Computed values

orthorhombic La2Mg3Ge3 (space group Pnma, No. 62) / r2SCAN / net moment 0.00 μB per formula unit
hexagonal Ce3Al (space group P63/mmc, No. 194) / MS2 / total spin moment 3.03 μB per formula unit
monoclinic KSbB2O6 (space group Cc, No. 9) / PBE / magnetic moment 0.00 μB/formula unit
trigonal V2Os3Al (space group P-3m1, No. 164) / r2SCAN (remark: the magnetic order is undecided) / magnetic moment 0.34 μB per formula unit
cubic Fe7InN2 (space group Fm-3m, No. 225) / LAK / magnetic moment 19.22 μB per formula unit
triclinic HgIn2SeS3 (space group P1, No. 1) / r2SCAN+rVV10 / magnetic moment 0.00 μB per formula unit
tetragonal ScNbO4 (space group I-4m2, No. 119) / HSE06 / total spin moment per formula unit 0.00 μB
CrRh2Pt3 (space group Cm) / r2SCAN (remark: doubtful; another spin order may be lower) / total magnetic moment 1.53 μB/formula unit
monoclinic Cu3Mo2Cl9 (space group Cm, No. 8) / r2SCAN+rVV10 / total spin moment 0.00 μB per formula unit
rhombohedral W6OBr3Cl7 (space group R32, No. 155) / r2SCAN+rVV10 / magnetic moment per formula unit 0.00 μB
Na3Mg2SbO6 (space group C2/m) / PBE / total magnetic moment per formula unit 0.00 μB
monoclinic Ca3HfSnO7 (space group Cc, No. 9) / r2SCAN / net moment per formula unit 0.00 μB
rhombohedral H4MnP3NS6 (space group R3, No. 146) / HISS (remark: another spin order may be lower) / total spin moment 5.00 μB/formula unit
trigonal B4AsP3 (space group P3m1, No. 156) / r2SCAN+rVV10 / net magnetic moment per formula unit 0.00 μB
Tc2OsC (space group P-6m2) / PBEsol / magnetic moment 0.00 μB per formula unit
orthorhombic LiNb2O5 (space group Cmcm, No. 63) / r2SCAN / magnetic moment per formula unit 0.00 μB
Ba3Sr4La3Gd3NiTe12 (space group P1) / r2SCAN (remark: the magnetic order is undecided) / magnetic moment 22.42 μB per formula unit
brucite-type H2FeO2 / HSE06 (remark: other calculations of this phase find no net moment) / magnetic moment per formula unit 4.0 μB
trigonal BaRu2O6 (space group P-31m, No. 162) / r2SCAN / magnetic moment 0.00 μB/formula unit
monoclinic Cs2FeGaS4 (space group C2/m, No. 12) / r2SCAN / magnetic moment per formula unit 0.00 μB
CsCaInSe3 (space group Cmcm) / PBE / magnetic moment per formula unit 0.00 μB
tetragonal NpRh2Si2 (space group I4/mmm, No. 139) / r2SCAN / total spin moment per formula unit 0.00 μB
orthorhombic EuIBr (space group Pnma, No. 62) / r2SCAN+rVV10 / magnetic moment per formula unit 7.00 μB
orthorhombic TlNbO2F2 (space group Amm2, No. 38) / r2SCAN+rVV10 / total magnetic moment per formula unit 0.00 μB
VWMo (space group P3m1) / r2SCAN / magnetic moment per formula unit 0.00 μB
tetragonal RuCo3CuAl3 (space group P4mm, No. 99) / r2SCAN (remark: another spin order may be lower) / net magnetic moment per formula unit 4.32 μB
orthorhombic FeSeO4 (space group Pmn21, No. 31) / HSE12s (remark: not the ground state) / net moment 4.00 μB/formula unit
tetragonal CuAlOSe (space group P4/nmm, No. 129) / r2SCAN / total spin moment 0.00 μB/formula unit
Ti4ON4 (space group Cm) / r2SCAN / magnetic moment 0.00 μB/formula unit
SrPb6Cu2S8 (space group C222) / r2SCAN / net magnetic moment per formula unit 0.00 μB
cubic WCo4Pt (space group F-43m, No. 216) / AM05 (remark: another spin order may be lower) / net magnetic moment 3.64 μB/formula unit
tetragonal TaGa2 (space group I41/amd, No. 141) / r2SCAN / net magnetic moment 0.00 μB per formula unit